crystal & space group & method & result \\
\hline
YGe3 & Cmcm & r²SCAN & shear modulus 56.9 GPa; Young's modulus 138 GPa; Poisson ratio 0.21; density 6.16 g/cm³; hydrostatic bulk modulus 80.2 GPa; universal anisotropy index 0.11 \\
Fr2PCl5 & I4mm & r2SCAN+rVV10 & volume 34.3 Å³/atom \\
Cu2MnSiTe4 & I-42m & r2SCAN+rVV10 & rms displacement along one axis at 0 K (Cu) 0.052 Å; rms displacement along one axis at 0 K (Mn) 0.052 Å; rms displacement along one axis at 0 K (Si) 0.051 Å; rms displacement along one axis at 0 K (Te) 0.040 Å \\
SrMgPt2Sn & I-4m2 & r²SCAN & mean Bader charge (Sr) 1.44 e; mean Bader charge (Mg) 1.57 e; mean Bader charge (Pt) -1.64 e; mean Bader charge (Sn) 0.28 e \\